First-principles data

formula	space group	case	functional	remark	result
InNbO3 (indium niobium oxide)	R-3	gap: HSE06, wavelength: 589, thickness: 500	r2SCAN with independent particles and HSE06's gap, where absorption reaches 1 per μm	by direct transitions alone, 0.67 eV above the indirect gap	photon energy at α = 1 × 10⁴ cm⁻¹ 2.20 eV
Fr2RaZn3F12	R-3m	-	r2SCAN	-	Bader volume averaged over Fr sites 38.9 Å³; Bader volume averaged over Ra sites 26.6 Å³; Bader volume averaged over Zn sites 7.7 Å³; Bader volume averaged over F sites 14.8 Å³